Calculated properties

sodium/indium arsenide (100) stack / r2SCAN / interface energy: -0.74 J/m²
Sr2Cr2O7 (space group P-1) / r2SCAN+U / theoretical least direct gap: 0.63 eV
MgB9N (space group R-3m), (0001) facet, terminated by Mg over 3 B / r2SCAN / work function: 5.0 eV
NiPtGa4 (space group P4/mmm) / r2SCAN / unscreened plasma energy of free electrons: 7.60 eV / least unscreened plasma energy over polarisations: 7.26 eV / lowest plasmon: 15.06 eV / plasmonic quality −ε1/ε2 at 633 nm: 1.3 / sunlight absorbed by an opaque piece: 26 % / daylight through a 10 nm film: 42 %
Cu2FeBr4 (space group I-42m) / r2SCAN+rVV10 / magnetic moment: 0.0 μB per atom
MgAg2Ga6 (space group P6/mmm) / r2SCAN / states at the Fermi level per eV per atom of its element (Ag 4d): 0.071 / states at the Fermi level per eV per atom of its element (Ga 4s): 0.11 / states at the Fermi level per eV per atom of its element (Ga 4p): 0.33
1T-SiTe2 / vdW-DF3-opt2 / volume: 27 Å³ per atom
AgZn2Al2 (space group R-3m) / r2SCAN / theoretical band gap: 0.0 eV
a-O66.67Zr33.33, substitutional Zn on the Zr site, site-mean value, εF = 0 at VBM, reference phases: zinc (hcp), zirconium (ω) / r2SCAN (remark: the same calculation in HSE06 failed its lab check; a learned potential made the glass) / formation energy (charge 0): 8.77 eV / formation energy (charge -1): 9.80 eV / formation energy (charge -2): 10.54 eV
zircon-type YAsO4, temperature: 300, grain: 20, mass of: As, mass: 28.1 / Boltzmann equation in r2SCAN, with As's mass set to 28.1 / mean lattice thermal conductivity in grains of 20 nm at 300 K by the Boltzmann equation in r2SCAN, with one element's mass changed: 4.92 W/(m K)
CaAg2O4 (space group I41/a) / r2SCAN / formation energy: -1.1 eV per atom
Ge3SbTe6 (space group P21/m) / HSE06 / theoretical band gap: 0.0 eV